Calculated properties

crystal & symmetry & method & remark & energy of mixing ΔE$_{mix}$ (reference states: KInCl$_3$ and CsInCl$_3$, both in space group R3) [meV atom⁻¹] \\
\hline
ordered Cs$_{0.5}$K$_{0.5}$InCl$_3$ & R3, rhombohedral & MS0 & doubtful: the cell and its end members may not have kept one structure & 6.325 \\